Calculated properties

r2SCAN meta-GGA gives IrLi3Na2O6 (C2/m) a Fermi-level DOS projected onto Ir 5d orbitals (per eV per Ir atom) of 1.37 and a Fermi-level DOS projected onto O 2p orbitals (per eV per O atom) of 0.42.
r2SCAN meta-GGA gives InS6Ta2 (P-3m1) an interband imaginary permittivity ε″ at 3 eV of 8.5 and an interband imaginary permittivity ε″ at 5 eV of 5.3.